Calculations on holes in BaRu2Ge2 (space group Fddd) with HSE06 + spin-orbit coupling yield a thermopower S with 1e+18 carriers/cm³ at 300 K of 44 uV/K, a thermopower S with 1e+19 carriers/cm³ at 300 K of 45 uV/K, a thermopower S with 1e+20 carriers/cm³ at 300 K of 51 uV/K and a thermopower S with 1e+21 carriers/cm³ at 300 K of 43 uV/K. Calculations on BaSr15Ca4 (space group P4/mmm, #123) with DFT (r2SCAN) yield an average Bader volume of Ba of 52.0 Å^3, an average Bader volume of Sr of 48.2 Å^3 and an average Bader volume of Ca of 79.3 Å^3. Calculations on C7H8ClNOZn (space group P2_12_12_1, #19) with r2SCAN+rVV10 yield a hull distance of 165 meV/atom, a cohesion energy of 4.68 eV atom⁻¹ and a density of 1.86 g/cm^3. With r2SCAN+rVV10, we obtain for Pt2IrTe6 (space group C2/m, #12) a ⟨q_Bader⟩(Pt) of -0.45 e, a ⟨q_Bader⟩(Ir) of -0.37 e and a ⟨q_Bader⟩(Te) of 0.21 e. Calculations on a dilute Si solute in CaIrO3 (space group Cmcm) with DFT (r2SCAN) (remark: it replaces Ir; with a chemical potential of -0.12 eV for the replaced atom) yield a ΔH_sol (elemental solute reference) of -5.39 eV. With DFT (r2SCAN), we obtain for Li2CeNpS4 (space group P2/m, #10) a volume per atom of 22.2 A^3/atom. Calculations on free holes in Li3Ag2Ge3 (space group Pn-3m, #224) with r2SCAN + spin-orbit coupling (remark: The undoped crystal's own electrons and holes change the coefficient by 10 μV/K or more up to 10²¹ per cm³ at 300 K, up to 10²¹ at 600 K and up to 10²¹ at 900 K, and the second set's often at heavier doping and lower temperature too. Those values, of which some even have their sign reversed, hang on the overlap, and on giving electrons and holes the same relaxation time. r2SCAN can close a real gap. HSE06 gives these bands no gap) yield a thermopower S with 1e+18 carriers/cm³ at 300 K of -22 uV/K, a thermopower S with 1e+19 carriers/cm³ at 300 K of -22 uV/K, a thermopower S with 1e+20 carriers/cm³ at 300 K of -21 uV/K and a thermopower S with 1e+21 carriers/cm³ at 300 K of 11 uV/K. Calculations on NaHoCdCl6 (space group P-31c, #163) with r2SCAN+rVV10 shifted to the HSE06 gap yield a long-wavelength refractive index of 1.75, an electronic dielectric constant of 3.05, a RI at 589 nm of 1.77, a static electronic birefringence of 0.022, a refractive-index anisotropy at 589 nm of 0.025 and an Abbe value of 40. With DFT (r2SCAN), we obtain for Sc3Ni2IrSn3 (space group P-62m, #189) a wavelength at the reflectance minimum of 440 nm and a reflectance at the local minimum of the reflection spectrum of 44 %. Calculations on Y4Ru2Zn2BC (space group P4/mmm, #123) (1/1 superlattice) with r2SCAN-L (remark: doubtful: it includes the strain energy of another functional's geometry) yield an enthalpy of formation of -0.40 eV atom⁻¹. With PET-OMat-S+D3(BJ) (machine-learned potential), we obtain for Rb2CaMgSb2 (space group P-4m2, #115) (with the lattice vectors of Rb2CaMgBi2) a C44 of 9.11 GPa, a Voigt-Reuss-Hill Poisson ratio ν_VRH of 0.221, a polycrystalline P-wave velocity of 3.021 km s⁻¹, a S-wave velocity of the polycrystalline material of 1.809 km s⁻¹ and an elastic Debye temperature θ_D of 177.2 K. With SevenNet-l3i5 (machine-learned potential), we obtain for Cu2ZnGeTe2Se2 (space group P1, #1) a compression modulus of 55 GPa.